We ran PET-OMat-S (machine-learned potential) on Sr2LaFeO6 (R-3, No. 148) and found that its unit cell volume (hexagonal axes, 30 atoms) is 431.6 Å³.

We ran PBEsol on B6C (R-3m, No. 166) and found that its cell volume V (hexagonal axes) is 322.9 Å³ and its number of formula units Z is 6.

When Sr3Cu4Zn2 (C2/m, No. 12) is calculated with r²SCAN, the unit cell volume (Z = 2) is 398.9 Å³.

When UPAs (P4/nmm) is calculated with r²SCAN (remark: doubtful), the unit-cell volume is 123.2 Å³, the number of formula units Z is 2 and the volume per atom is 20.54 Å³.

When SiP (C2/m, No. 12) is calculated with r2SCAN+rVV10, the unit cell volume (24 atoms) is 497.3 Å³.

We ran r2SCAN0 on Cs(PF6)He2 (Fm-3m) and found that its unit cell volume (Z = 4) is 778.8 Å³.

We ran r²SCAN on Mn5GeB2 (I4/mcm, No. 140) and found that its volume of the conventional unit cell (Z = 4) is 342.7 Å³.

When Nb4Ni2B (Fd-3m) is calculated with PBE, the conventional cell volume (Z = 16) is 1656 Å³ and the volume per atom is 14.79 Å³.

We ran r²SCAN on Ca8Bi3SbO2 (Amm2, No. 38) and found that its volume of the unit cell is 738.4 Å³ and its number of formula units Z is 2.

We ran r2SCAN+rVV10 on ordered CsTe0.75Se0.25 (Cmmm, No. 65) and found that its cell volume V is 1356 Å³ and its number of atoms in the cell is 32.

We ran r2SCAN+rVV10 on C16H14Cl2Cu2N2O2 (P21/c) and found that its unit-cell volume (Z = 2) is 789.6 Å³.

We ran PBEsol on Cu4SnSiS6 (Cm, No. 8) and found that its unit cell volume is 439.0 Å³ and its number of formula units Z is 2.

When Rb2S2 (P-62m) is calculated with r2SCAN+rVV10, the unit cell volume is 406.0 Å³ and the number of atoms in the cell is 12.

We ran r²SCAN on UIrGa5 (P4/mmm, No. 123) and found that its volume of the conventional unit cell is 126.5 Å³, its number of atoms in the cell is 7 and its volume per atom is 18.07 Å³.

When γ-NH4Br is calculated with r2SCAN+rVV10, the volume of the conventional unit cell (Z = 2) is 128.9 Å³.

When AgCu6VMo5O24 (P1) is calculated with r²SCAN, the unit-cell volume is 514.7 Å³ and the number of atoms in the cell is 37.

When B2 CoFe (Pm-3m) is calculated with LDA, the unit-cell volume is 21.23 Å³ and the number of atoms in the cell is 2.

We ran MS1 on LaNaOSe (P4/nmm) and found that its conventional cell volume is 170.8 Å³, its number of formula units Z is 2 and its volume per atom is 21.35 Å³.

When ZrMoS2Te2 (P3m1) is calculated with SCAN+rVV10, the unit-cell volume (Z = 1) is 142.8 Å³.

We ran r²SCAN on Sr2Pt3Sn (R-3m, No. 166) and found that its unit cell volume (hexagonal axes) is 385.6 Å³ and its number of formula units Z is 3.

When DyCr4Zn3O12 (Im-3, No. 204) is calculated with PBE+U, the unit cell volume is 409.6 Å³ and the number of formula units Z is 2.

We ran BLYP on D022 HfAl3 (I4/mmm, No. 139) and found that its conventional cell volume (8 atoms) is 143.7 Å³.

When CaPb2Te3 (C2/c, No. 15) is calculated with r²SCAN, the cell volume V is 823.6 Å³ and the number of formula units Z is 4.

When zinc-blende HfC is calculated with PBE, the unit cell volume is 128.1 Å³ and the number of formula units Z is 4.

When GdPd4B4 (P4_2/nmc, No. 137) is calculated with PBE+U, the volume of the unit cell (Z = 2) is 224.6 Å³.

We ran r²SCAN on BaCaAuSi3 (Fmmm, No. 69) and found that its cell volume (Z = 8) is 1151 Å³.

When YPt2CdP (P4/nmm, No. 129) is calculated with PBE, the cell volume V (10 atoms) is 197.8 Å³ and the volume per atom is 19.78 Å³.

When BaPb2 (P-3m1) is calculated with PBEsol, the unit-cell volume (3 atoms) is 109.4 Å³ and the volume per atom is 36.47 Å³.

When Mn4CoSb2 (I4/mcm, No. 140) is calculated with r²SCAN, the volume of the conventional unit cell (28 atoms) is 497.0 Å³.

We ran PET-MAD-S 1.6 (machine-learned potential) on CuInSe2 (P3m1, No. 156) and found that its cell volume V (Z = 1) is 98.20 Å³ and its volume per atom is 24.55 Å³.

When K3Na2ThP3 (C2/m, No. 12) is calculated with r2SCAN+rVV10, the unit cell volume is 1091 Å³ and the number of atoms in the cell is 36.

We ran PBEsol on Cd3Zn3S5Se (Cm) and found that its unit cell volume is 539.5 Å³ and its number of formula units Z is 2.